(0001)-oriented ordered W0.75Mo0.25SeS surface (P-6m2, hexagonal), outermost layer S, subsurface W, S, Se and W, from the bulk band edges by r2SCAN+rVV10 → surface EA 4.36 eV